Simulation summary

Ca4NiSe6 in R-3c / SCAN+rVV10 / volume 23.7 A^3/atom
CuMnInTe3 in No. 8 / r2SCAN+rVV10 and PBEsol+U / strongest IR peak position 179 cm-1 / integrated intensity of the strongest infrared absorption band 109 km/mol / sum of infrared (IR) band intensities 621 km/mol / wavenumber of the highest-lying longitudinal polar phonon 209 cm-1
Pt7Ge in No. 225, -1% [110] uniaxial strain / PBEsol / D(E) averaged from about 0.2 eV below to about 0.2 eV above EF 1.066 states/eV per atom / E_strain 0.923 meV/atom / axial stress under uniaxial loading (tensile positive) -1.942 GPa
CuScHfSe4 in No. 74, vacancy on the selenium sublattice, Wyckoff position 8i (0.24, 0.25, 0.01), at the chemical potential limit that most favours the defect / r2SCAN with HSE06 band edges (remark: further charges may be stable) / defect formation energy ΔHD,q (q = +2, EF = EV) 1.52 eV / defect formation energy ΔHD,q (q = +1, EF = EV) 2.08 eV / defect formation energy ΔHD,q (q = 0, EF = EV) 2.67 eV
Sr2Cr3O8 in P-1 / r2SCAN+U / elastic stiffness constant C44 27.1 GPa / elastic stiffness constant C55 59.5 GPa / elastic stiffness constant C66 59.6 GPa / elastic stiffness constant C14 1.4 GPa / elastic stiffness constant C15 7.5 GPa / elastic stiffness constant C16 -10.3 GPa
La3Al2TiO9 in No. 12 / r2SCAN+U / electron occupation of the 3d subshell per titanium atom 2.1 / occupied Ti 3d band centre relative to the VBM -4.09 eV / electron occupation of the 2p subshell per oxygen atom 5.0 / occupied O 2p band centre relative to the VBM -5.29 eV
SnGe3S2Se2 in No. 160, at 6 GPa / PBEsol (remark: without LO-TO splitting) / highest Γ-point phonon frequency 267 cm-1
Nb2Ir2InSb in No. 122, negative charge carriers (e⁻) / r2SCAN + SOC (remark: The undoped crystal's own electrons and holes change the coefficient by 10 μV/K or more up to 10¹⁸ per cm³ at 600 K and up to 10¹⁹ at 900 K, and the second set's often at heavier doping and lower temperature too. Those values hang on the gap, and on giving electrons and holes the same relaxation time. HSE06 gives these bands a gap of 1.00 eV) / Seebeck coefficient α for a doping density of 1e+18/cm³ at 900 K -176 uV/K / Seebeck coefficient α for a doping density of 1e+19/cm³ at 900 K -360 uV/K / Seebeck coefficient α for a doping density of 1e+20/cm³ at 900 K -222 uV/K / Seebeck coefficient α for a doping density of 1e+21/cm³ at 900 K -79 uV/K
CdZn2F6 in C2/m / r²SCAN / calculated VBM–CBM gap 3.78 eV
BaZnB2O5 in No. 5 / r²SCAN / NN B–O separation 1.36 Å / NN Zn–O separation 1.95 Å / NN Ba–O separation 2.71 Å
Ta5Co in No. 12 / PET-OMat-S (machine-learned potential) / lowest zone-center optical phonon frequency (negative if imaginary) 99.40 cm-1
Mg2SnSiN4 in No. 82, (001) biaxial strain, ε = -4.5% / LDA / volume 11.6 A^3/atom